Compound & Symmetry & Method & Remark & Result \\
\hline
vacancy-ordered double perovskite Rb2TeCl6 & Fm-3m & r2SCAN & - & volume of the unit cell (Z = 4) 1086 Å³; volume per atom 30.17 Å³ \\
ZnMgTe$_{2}$ & P$\bar{4}$m2 & PET-OMat-S (machine-learned potential) & - & cell volume 128.2 Å³; number of formula units Z 1 \\
TaIn$_{2}$AsO$_{8}$ & Cmmm & r2SCAN & - & unit cell volume (Z = 2) 279.4 Å³; volume per atom 11.64 Å³ \\
Nb$_{3}$ZrC$_{2}$N$_{2}$ & P4/mmm & r2SCAN & - & cell volume 90.81 Å³; number of formula units Z 1 \\
Ti$_{3}$SbTe$_{6}$ & R$\bar{3}$ & PBEsol & - & unit cell volume (hexagonal axes, Z = 3) 837.2 Å³ \\
Sc$_{6}$As$_{4}$TeS & C2/m & r2SCAN+SOC & - & cell volume 499.8 Å³; number of formula units Z 2; volume per atom 20.82 Å³ \\
Ti$_{2}$CaO$_{5}$ & P$\bar{1}$ & MACE-MPA-0+D3(BJ) (machine-learned potential) & - & volume of the conventional unit cell (Z = 2) 196.4 Å³ \\
zinc-blende GaN & F-43m & optB88-vdW & - & cell volume (Z = 4) 94.99 Å³; volume per atom 11.87 Å³ \\
SrNa$_{2}$O$_{2}$ & P$\bar{3}$m1 & SevenNet-0 (machine-learned potential) & - & unit cell volume 78.35 Å³; number of formula units Z 1 \\
Ru$_{4}$U$_{2}$Dy$_{3}$ & I4/mmm & r2SCAN & - & unit cell volume 351.0 Å³; number of atoms in the cell 18; volume per atom 19.50 Å³ \\
orthorhombic Hf2WMoSi4 & Pmm2, orthorhombic & PET-MAD-S 1.6 (machine-learned potential) & - & volume of the conventional unit cell 130.2 Å³; number of formula units Z 1 \\
CrIrPd6 & P4/mmm & PBEsol & doubtful & unit cell volume (8 atoms) 114.5 Å³; volume per atom 14.31 Å³ \\
SnFe$_{3}$ & P6$_{3}$/mmc & PBEsol & - & unit cell volume 105.5 Å³; number of atoms in the cell 8 \\
Ta$_{2}$OTe$_{4}$Br$_{10}$ & P$\bar{1}$ & r2SCAN+D4 & - & volume of the unit cell (Z = 1) 543.3 Å³ \\
IrCoSi$_{2}$ & P2$_{1}$ & PBEsol & - & volume of the unit cell 95.97 Å³; number of atoms in the cell 8 \\
lutetium arsenate & I4$_{1}$/a & r2SCAN & - & cell volume 268.8 Å³; number of atoms in the cell 24 \\